Computed values

PET-OMat-S (machine-learned potential) predicts that Y2Ni2In (Immm) has a formation energy from the elements of -0.50 eV atom⁻¹.
r²SCAN gives IrSi5P3 (P1) a V/N of 17.1 Å3/atom.
r2SCAN+U predicts that CuNi2IrO6 (P1) has an absolute value of the spin moment μ$_S$ at the Cu site (SOC included) of 0.60 μ_B, an absolute value of the spin moment μ$_S$ at the Ni site (SOC included) of 1.55 μ_B, an absolute value of the spin moment μ$_S$ at the Ir site (SOC included) of 0.84 μ_B and a total spin magnetic moment with spin-orbit coupling of 2.15 μB per formula unit.
r²SCAN predicts that BaSrIn$_2$Ge$_2$ (P$\bar{3}$m1) has a calculated electronic band gap of 0.00 eV.
HSE06 with spin-orbit coupling where it matters, at 300 K predicts that Ag$_2$MgSnS$_4$ (P$\bar{4}$2m) has a HSE06 electron DOS mass of 0.23 m_0.
r²SCAN predicts that FeNiPdPt (I$\bar{4}$m2) has a Drude plasma energy ħΩ_p of 5.71 eV, a r.m.s. Fermi speed of 4.20 ×10⁵ m/s, a product of resistivity and mean free path of 9.42 ×10⁻¹⁶ Ω m², a ħω_p,min of 5.58 eV, a highest plasma frequency ω$_p$ in any direction of 5.94 eV and a ρλ along the most favorable axis of 8.18 ×10⁻¹⁶ Ω m².
r2SCAN+rVV10 predicts that magnesium fluoride (100) on a magnesium pyrovanadate (001) substrate has a work of separation of 0.78 J m-2, a d$_{min}$ (film–substrate) of 1.90 Å and an interface dipole of 0.60 eV.
r²SCAN gives Ca$_2$Au$_3$ (Cmcm) a 3d-projected local density of states at the Fermi level per eV per calcium atom of 0.32 and a 5d-projected local density of states at the Fermi level per eV per gold atom of 0.042.
r²SCAN gives LaPoF (P63/mmc) a max. principal κ$_L$ (300 K, BTE, r2SCAN) of 3.34 W/m-K.
r2SCAN with HSE06 band edges predicts that YAu on AlN(10-10) (remark: this method failed its lab check) has an electron barrier height of 2.65 eV and a hole barrier height of 2.96 eV.
r²SCAN gives Ti$_5$AuAl$_2$ (I4/mmm) an electric field gradient V$_{zz}$ at Al of -2.26 ×10²¹ V/m², an EFG asymmetry parameter η at the Al site of 0.00, an absolute value of eQV_zz/h at the aluminum nucleus of 7.99 MHz and a highest pure quadrupole resonance frequency of aluminum of 2.40 MHz.
r²SCAN predicts that CoAuSn4 (P4/mmm) has an imaginary part of the interband dielectric function at 3 eV of 22 and an imaginary part of the interband dielectric function at 5 eV of 5.5.